First-principles data

triclinic C26H32N2O8 [P-1] was studied in r²SCAN+rVV10 shifted to the HSE06 gap, where its lowest photon energy with direct absorption coefficient α_dir ≥ 1 μm⁻¹ equals 4.48 eV, its calculated blueshift of the absorption onset from the bandgap equals 0.22 eV, its lowest photon energy with direct absorption coefficient α_dir ≥ 10 μm⁻¹ equals 4.71 eV, its direct-transition absorption coefficient α(589 nm) equals 0.00 per μm and its ideal solar cell efficiency for a 0.5 μm thick absorber with direct absorption only equals 0.0 %. Within r²SCAN shifted to the HSE06 gap, Fr3PdF5 [P4/mbm] is found to have a lowest photon energy with direct absorption coefficient α_dir ≥ 1 μm⁻¹ of 4.73 eV, a calculated blueshift of the absorption onset from the bandgap of 0.05 eV, a lowest photon energy with direct absorption coefficient α_dir ≥ 10 μm⁻¹ of 7.04 eV, a direct-transition absorption coefficient α(589 nm) of 0.00 per μm and an ideal solar cell efficiency for a 0.5 μm thick absorber with direct absorption only of 0.0 %. orthorhombic sodium aluminum fluoride NaAlF4 [Cmcm] was studied in r²SCAN shifted to the HSE06 gap, where its lowest photon energy with direct absorption coefficient α_dir ≥ 1 μm⁻¹ equals 9.96 eV, its calculated blueshift of the absorption onset from the bandgap equals 0.77 eV, its lowest photon energy with direct absorption coefficient α_dir ≥ 10 μm⁻¹ equals 10.43 eV, its direct-transition absorption coefficient α(589 nm) equals 0.00 per μm and its ideal solar cell efficiency for a 0.5 μm thick absorber with direct absorption only equals 0.0 %. Fr2RbAt3 [P-3m1] was studied in r²SCAN shifted to the HSE06 gap with spin–orbit coupling, where its lowest photon energy with direct absorption coefficient α_dir ≥ 1 μm⁻¹ equals 3.00 eV, its calculated blueshift of the absorption onset from the bandgap equals 0.03 eV, its lowest photon energy with direct absorption coefficient α_dir ≥ 10 μm⁻¹ equals 4.13 eV, its direct-transition absorption coefficient α(589 nm) equals 0.00 per μm and its ideal solar cell efficiency for a 0.5 μm thick absorber with direct absorption only equals 4.4 %. Within r²SCAN+U shifted to the HSE06 gap, Cr(BF4)2 [C2/c] is found to have a lowest photon energy with direct absorption coefficient α_dir ≥ 1 μm⁻¹ of 4.31 eV, a calculated blueshift of the absorption onset from the bandgap of 0.03 eV, a lowest photon energy with direct absorption coefficient α_dir ≥ 10 μm⁻¹ of 9.61 eV, a direct-transition absorption coefficient α(589 nm) of 0.00 per μm and an ideal solar cell efficiency for a 0.5 μm thick absorber with direct absorption only of 0.0 %. Within r²SCAN+rVV10 shifted to the HSE06 gap, monoclinic Ca5GeSe6 [C2/m] is found to have a lowest photon energy with direct absorption coefficient α_dir ≥ 1 μm⁻¹ of 3.46 eV, a calculated blueshift of the absorption onset from the bandgap of 0.54 eV, a lowest photon energy with direct absorption coefficient α_dir ≥ 10 μm⁻¹ of 3.86 eV, a direct-transition absorption coefficient α(589 nm) of 0.00 per μm and an ideal solar cell efficiency for a 0.5 μm thick absorber with direct absorption only of 1.3 %. Within r²SCAN shifted to the HSE06 gap, monoclinic CsPO2S [P21/c] is found to have a lowest photon energy with direct absorption coefficient α_dir ≥ 1 μm⁻¹ of 5.90 eV, a calculated blueshift of the absorption onset from the bandgap of 0.32 eV, a lowest photon energy with direct absorption coefficient α_dir ≥ 10 μm⁻¹ of 6.28 eV, a direct-transition absorption coefficient α(589 nm) of 0.00 per μm and an ideal solar cell efficiency for a 0.5 μm thick absorber with direct absorption only of 0.0 %. Within r²SCAN+rVV10 shifted to the HSE06 gap, rhombohedral potassium thallium bismuth bromide KTl2BiBr6 [R3] is found to have a lowest photon energy with direct absorption coefficient α_dir ≥ 1 μm⁻¹ of 4.00 eV, a calculated blueshift of the absorption onset from the bandgap of 0.04 eV, a lowest photon energy with direct absorption coefficient α_dir ≥ 10 μm⁻¹ of 4.28 eV, a direct-transition absorption coefficient α(589 nm) of 0.00 per μm and an ideal solar cell efficiency for a 0.5 μm thick absorber with direct absorption only of 0.0 %. Within r²SCAN+rVV10 shifted to the HSE06 gap, monoclinic C4H10ClF2N [P21/c] is found to have a lowest photon energy with direct absorption coefficient α_dir ≥ 1 μm⁻¹ of 7.33 eV, a calculated blueshift of the absorption onset from the bandgap of 0.09 eV, a lowest photon energy with direct absorption coefficient α_dir ≥ 10 μm⁻¹ of 7.62 eV, a direct-transition absorption coefficient α(589 nm) of 0.00 per μm and an ideal solar cell efficiency for a 0.5 μm thick absorber with direct absorption only of 0.0 %. monoclinic strontium cobalt oxide Sr2Co2O5 [C2] was studied in r²SCAN+U shifted to the HSE06 gap, where its lowest photon energy with direct absorption coefficient α_dir ≥ 1 μm⁻¹ equals 3.58 eV, its calculated blueshift of the absorption onset from the bandgap equals 0.09 eV, its lowest photon energy with direct absorption coefficient α_dir ≥ 10 μm⁻¹ equals 3.74 eV, its direct-transition absorption coefficient α(589 nm) equals 0.00 per μm and its ideal solar cell efficiency for a 0.5 μm thick absorber with direct absorption only equals 0.9 %. triclinic CuMg2(PO4)2 [P-1] was studied in r²SCAN shifted to the HSE06 gap, where its lowest photon energy with direct absorption coefficient α_dir ≥ 1 μm⁻¹ equals 4.52 eV, its calculated blueshift of the absorption onset from the bandgap equals 0.33 eV, its lowest photon energy with direct absorption coefficient α_dir ≥ 10 μm⁻¹ equals 5.09 eV, its direct-transition absorption coefficient α(589 nm) equals 0.00 per μm and its ideal solar cell efficiency for a 0.5 μm thick absorber with direct absorption only equals 0.0 %. Within r²SCAN+rVV10 shifted to the HSE06 gap, monoclinic cesium lanthanum scandium selenide Cs3La2ScSe6 [C2/m] is found to have a lowest photon energy with direct absorption coefficient α_dir ≥ 1 μm⁻¹ of 3.11 eV, a calculated blueshift of the absorption onset from the bandgap of 0.44 eV, a lowest photon energy with direct absorption coefficient α_dir ≥ 10 μm⁻¹ of 3.24 eV, a direct-transition absorption coefficient α(589 nm) of 0.00 per μm and an ideal solar cell efficiency for a 0.5 μm thick absorber with direct absorption only of 3.1 %. Within r²SCAN+U+rVV10 shifted to the HSE06 gap, KTl2VCl5 [Immm] is found to have a lowest photon energy with direct absorption coefficient α_dir ≥ 1 μm⁻¹ of 3.52 eV, a calculated blueshift of the absorption onset from the bandgap of 0.12 eV, a lowest photon energy with direct absorption coefficient α_dir ≥ 10 μm⁻¹ of 5.52 eV, a direct-transition absorption coefficient α(589 nm) of 0.00 per μm and an ideal solar cell efficiency for a 0.5 μm thick absorber with direct absorption only of 1.2 %. Within r²SCAN+U shifted to the HSE06 gap, trigonal iron scandium fluoride Fe2ScF9 [P-3m1] is found to have a lowest photon energy with direct absorption coefficient α_dir ≥ 1 μm⁻¹ of 5.73 eV, a calculated blueshift of the absorption onset from the bandgap of 0.02 eV, a lowest photon energy with direct absorption coefficient α_dir ≥ 10 μm⁻¹ of 5.87 eV, a direct-transition absorption coefficient α(589 nm) of 0.00 per μm and an ideal solar cell efficiency for a 0.5 μm thick absorber with direct absorption only of 0.0 %. BPN3H9 [P21/c] was studied in r²SCAN+rVV10 shifted to the HSE06 gap, where its lowest photon energy with direct absorption coefficient α_dir ≥ 1 μm⁻¹ equals 6.80 eV, its calculated blueshift of the absorption onset from the bandgap equals 0.18 eV, its lowest photon energy with direct absorption coefficient α_dir ≥ 10 μm⁻¹ equals 7.40 eV, its direct-transition absorption coefficient α(589 nm) equals 0.00 per μm and its ideal solar cell efficiency for a 0.5 μm thick absorber with direct absorption only equals 0.0 %. Within r²SCAN shifted to the HSE06 gap, Rb2K4Zn2O5 [C2/m] is found to have a lowest photon energy with direct absorption coefficient α_dir ≥ 1 μm⁻¹ of 3.03 eV, a calculated blueshift of the absorption onset from the bandgap of 0.07 eV, a lowest photon energy with direct absorption coefficient α_dir ≥ 10 μm⁻¹ of 4.16 eV, a direct-transition absorption coefficient α(589 nm) of 0.00 per μm and an ideal solar cell efficiency for a 0.5 μm thick absorber with direct absorption only of 4.1 %.